{"formula": "cubic LaAlO3(110)/γ-Bi2MoO6(120) stack", "xc": "r²SCAN+rVV10 with HSE06 band edges", "valence band offset Ev(LaAlO3) − Ev(Bi2MoO6) [eV]": -0.35, "conduction band offset Ec(LaAlO3) − Ec(Bi2MoO6) [eV]": 1.48}